DFT results

Formula, Space group, Functional, Remark, Result
amorphous nickel-nitrogen (72 at.% Ni and 28 at.% N), -, r2SCAN meta-GGA, a learned potential made the glass, ρ 7.51 g/cc
Ag2CdSiTe2Se2, Fmm2, r²SCAN+rVV10, -, mass density 5.68 g/cc; decomposition energy ΔEd (compound minus competing phases) 71 meV atom⁻¹; crystal binding energy relative to isolated atoms 3.13 eV per atom
monoclinic MoBiSbSe₅, No. 14, r²SCAN+rVV10, -, mass density 6.58 g/cc; decomposition energy ΔEd (compound minus competing phases) 47 meV atom⁻¹; crystal binding energy relative to isolated atoms 3.57 eV per atom
triclinic C₁₂H₁₆NiO₂Se₈, No. 2, rVV10, -, mass density 2.818 g/cc; mean nearest-neighbour distance 1.343 Å; cell length a 8.073 Å; unit-cell parameter b 8.500 Å; lattice parameter c 8.575 Å; average distance from the Se site to its first coordination shell 1.946 Å